Simulation summary

| compound | space group | system | experiment | method | remark | static dielectric constant |
|---|---|---|---|---|---|---|
| B<sub>6</sub>Sb<sub>5</sub>P | #157 | - | - | r²SCAN+D3(BJ)-ATM | doubtful | 11.0 |
| TbBi<sub>2</sub>O<sub>4</sub>Br | #123 | - | - | r2SCAN | - | 24.3 |
| LiTiRhPb | #216 | - | - | AM05 | - | 36.1 |
| CaLaLiS<sub>3</sub> | #12 | in the unit cell of CaYLiS<sub>3</sub> | - | PBEsol | - | 18.5 |
| Cu<sub>2</sub>ZrTeSeS | #12 | - | - | r2SCAN | - | 14.6 |
| ordered Ba<sub>0.5</sub>Sr<sub>0.5</sub>O<sub>2</sub> | #12 | - | - | PBEsol | - | 15.9 |
| Ge(PO<sub>4</sub>)F | #62 | - | - | r2SCAN | - | 7.4 |
| SrPtSeO6 | P312 | - | - | r2SCAN | - | 9.2 |
| LuGaO<sub>3</sub> | #194 | - | - | r2SCAN | - | 20.3 |
| hexagonal LaBr<sub>3</sub> | #176 | - | - | r²SCAN and r²SCAN+rVV10 | - | 9.3 |
| Na<sub>2</sub>CaGeCl<sub>6</sub> | #146 | - | - | PBEsol | - | 11.8 |
| CsRbIn<sub>2</sub>O<sub>2</sub> | #8 | - | - | PBEsol | - | 11.4 |
| SrThCl<sub>6</sub> | #148 | applied [11-20]–[0001] shear of +2.25% | - | r2SCAN | - | 7.1 |
| ordered Al<sub>0.5</sub>Sc<sub>0.5</sub>N | #12 | biaxially strained by -1.5% in the (100) plane | - | PBEsol | doubtful | 39.2 |
| rocksalt NaF | #225 | - | static permittivity = 5.3 | HSE06 | - | 5.2 |
| Sr2LaBiO6 | P21/c | - | - | r2SCAN | - | 21.1 |
| 1T-Gd<sub>2</sub>CCl<sub>2</sub> | - | - | - | r²SCAN+rVV10 and HSE06 | - | 38.4 |
| Th(HSO<sub>4</sub>)<sub>2</sub>(SO<sub>4</sub>) | #2 | - | - | r2SCAN | - | 8.4 |
| ordered Ba<sub>0.75</sub>Ca<sub>0.25</sub>Te | #65 | +2% biaxial (001) strain at constant perpendicular cell length | - | PBEsol | - | 15.1 |
| Cu<sub>2</sub>InBSe<sub>4</sub> | #82 | - | - | SG4 | doubtful | 13.8 |
| FeSnF<sub>6</sub> | #2 | - | - | r²SCAN+U and HSE06 | - | 5.4 |
| Ba2Cu(AsO4)2 | C2/m | - | - | r²SCAN and HSE06 | - | 7.0 |
| In<sub>3</sub>PS<sub>3</sub> | #31 | - | - | r²SCAN and r²SCAN+rVV10 | - | 11.4 |
| Li<sub>4</sub>CaSb<sub>2</sub> | #166 | - | - | PBEsol | - | 18.8 |